compound, symmetry, theory, result
NbNi₆Ti, P6̄m2, r²SCAN, partial DOS of Ti 3d states at E_F per eV and Ti atom 0.54; partial DOS of Nb 4d states at E_F per eV and Nb atom 0.73; partial DOS of Ni 3d states at E_F per eV and Ni atom 0.39
Al₃Ba₄Si, Pmm2, r²SCAN, partial DOS of Ba 5d states at E_F per eV and Ba atom 0.32; partial DOS of Al 3p states at E_F per eV and Al atom 0.32; partial DOS of Si 3p states at E_F per eV and Si atom 0.12
MoSi2-type AlAu₂, I4/mmm, r²SCAN, partial DOS of Au 5d states at E_F per eV and Au atom 0.051; partial DOS of Al 3p states at E_F per eV and Al atom 0.23
AgLa₂Sc, P4mm, r²SCAN, partial DOS of La 5d states at E_F per eV and La atom 0.85; partial DOS of La 4f states at E_F per eV and La atom 0.10; partial DOS of Sc 3d states at E_F per eV and Sc atom 0.88; partial DOS of Ag 4d states at E_F per eV and Ag atom 0.046
CuGeMg, P4/nmm, r²SCAN, partial DOS of Cu 3d states at E_F per eV and Cu atom 0.13; partial DOS of Ge 4s states at E_F per eV and Ge atom 0.025; partial DOS of Ge 4p states at E_F per eV and Ge atom 0.57
IrNb₁₂Rh₃, Pmmm, r²SCAN, partial DOS of Nb 4d states at E_F per eV and Nb atom 0.55; partial DOS of Rh 4d states at E_F per eV and Rh atom 0.41; partial DOS of Ir 5d states at E_F per eV and Ir atom 0.27
AgCuY₂, P4/mmm, r²SCAN, partial DOS of Y 4d states at E_F per eV and Y atom 0.75; partial DOS of Cu 3d states at E_F per eV and Cu atom 0.094; partial DOS of Ag 4d states at E_F per eV and Ag atom 0.053
AgAu₁₂In₆, P1̄, r²SCAN, partial DOS of Ag 4d states at E_F per eV and Ag atom 0.072; partial DOS of Au 5d states at E_F per eV and Au atom 0.086; partial DOS of In 5s states at E_F per eV and In atom 0.16; partial DOS of In 5p states at E_F per eV and In atom 0.36
Ir₃PdSc₄, P4/mmm, r²SCAN, partial DOS of Sc 3d states at E_F per eV and Sc atom 0.25; partial DOS of Ir 5d states at E_F per eV and Ir atom 0.15; partial DOS of Pd 4d states at E_F per eV and Pd atom 0.16
Fe₂Pd₃Pt₄, C2/m, r²SCAN, partial DOS of Fe 3d states at E_F per eV and Fe atom 0.71; partial DOS of Pd 4d states at E_F per eV and Pd atom 0.58; partial DOS of Pt 5d states at E_F per eV and Pt atom 0.56
ordered Ba₃PtBr₁.₅Cl₀.₅, C2/m, r2SCAN+rVV10, partial DOS of Ba 5d states at E_F per eV and Ba atom 0.64; partial DOS of Pt 5d states at E_F per eV and Pt atom 0.049; partial DOS of Br 4p states at E_F per eV and Br atom 0.050; partial DOS of Cl 3p states at E_F per eV and Cl atom 0.026
Hf₂MoPt, Fm3̄m, r²SCAN, partial DOS of Hf 5d states at E_F per eV and Hf atom 0.26; partial DOS of Mo 4d states at E_F per eV and Mo atom 0.24; partial DOS of Pt 5d states at E_F per eV and Pt atom 0.30
GeSnSrZn₂, I4mm, r²SCAN, partial DOS of Sr 4d states at E_F per eV and Sr atom 0.17; partial DOS of Zn 3d states at E_F per eV and Zn atom 0.008; partial DOS of Sn 5s states at E_F per eV and Sn atom 0.028; partial DOS of Sn 5p states at E_F per eV and Sn atom 0.25; partial DOS of Ge 4s states at E_F per eV and Ge atom 0.039; partial DOS of Ge 4p states at E_F per eV and Ge atom 0.20
Ir₉Ta₂Ti, P4/mmm, r²SCAN, partial DOS of Ti 3d states at E_F per eV and Ti atom 0.19; partial DOS of Ta 5d states at E_F per eV and Ta atom 0.15; partial DOS of Ir 5d states at E_F per eV and Ir atom 0.42
BaCuMnS3, Cmcm, r²SCAN, partial DOS of Ba 5d states at E_F per eV and Ba atom 0.099; partial DOS of Cu 3d states at E_F per eV and Cu atom 0.57; partial DOS of Mn 3d states at E_F per eV and Mn atom 0.40; partial DOS of S 3p states at E_F per eV and S atom 0.52
GaMg₃Sc₄, P4/mmm, r²SCAN, partial DOS of Sc 3d states at E_F per eV and Sc atom 1.07; partial DOS of Ga 4s states at E_F per eV and Ga atom 0.014; partial DOS of Ga 4p states at E_F per eV and Ga atom 0.24
ordered Ag₃In₀.₅Ga₀.₅, R3̄, r²SCAN, partial DOS of Ag 4d states at E_F per eV and Ag atom 0.039; partial DOS of In 5s states at E_F per eV and In atom 0.095; partial DOS of In 5p states at E_F per eV and In atom 0.45; partial DOS of Ga 4s states at E_F per eV and Ga atom 0.065; partial DOS of Ga 4p states at E_F per eV and Ga atom 0.50
CCaGa₂Ru₂, P4/mmm, r²SCAN, partial DOS of Ca 3d states at E_F per eV and Ca atom 0.14; partial DOS of Ru 4d states at E_F per eV and Ru atom 0.31; partial DOS of Ga 4s states at E_F per eV and Ga atom 0.034; partial DOS of Ga 4p states at E_F per eV and Ga atom 0.19; partial DOS of C 2p states at E_F per eV and C atom 0.068
AsCdGePSn, P1, r²SCAN, partial DOS of Cd 4d states at E_F per eV and Cd atom 0.001; partial DOS of Sn 5s states at E_F per eV and Sn atom 0.010; partial DOS of Sn 5p states at E_F per eV and Sn atom 0.025; partial DOS of Ge 4s states at E_F per eV and Ge atom 0.016; partial DOS of Ge 4p states at E_F per eV and Ge atom 0.019; partial DOS of As 4s states at E_F per eV and As atom 0.011
FeHfRuSc, F4̄3m, r²SCAN, partial DOS of Sc 3d states at E_F per eV and Sc atom 0.34; partial DOS of Hf 5d states at E_F per eV and Hf atom 0.40; partial DOS of Fe 3d states at E_F per eV and Fe atom 0.88; partial DOS of Ru 4d states at E_F per eV and Ru atom 0.32
GdPd₂Si, Pnma, r²SCAN, partial DOS of Gd 5d states at E_F per eV and Gd atom 0.56; partial DOS of Gd 4f states at E_F per eV and Gd atom 0.023; partial DOS of Pd 4d states at E_F per eV and Pd atom 0.18; partial DOS of Si 3p states at E_F per eV and Si atom 0.38
Ge₃Pt₂, R3̄c, r²SCAN, partial DOS of Pt 5d states at E_F per eV and Pt atom 0.16; partial DOS of Ge 4s states at E_F per eV and Ge atom 0.034; partial DOS of Ge 4p states at E_F per eV and Ge atom 0.27
LaMgIr2Ge2, P-3m1, r²SCAN, partial DOS of La 5d states at E_F per eV and La atom 0.61; partial DOS of La 4f states at E_F per eV and La atom 0.091; partial DOS of Ir 5d states at E_F per eV and Ir atom 0.68; partial DOS of Ge 4s states at E_F per eV and Ge atom 0.038; partial DOS of Ge 4p states at E_F per eV and Ge atom 0.58
PdRh₄V₅, P4/mmm, r²SCAN, partial DOS of V 3d states at E_F per eV and V atom 1.26; partial DOS of Rh 4d states at E_F per eV and Rh atom 0.38; partial DOS of Pd 4d states at E_F per eV and Pd atom 0.17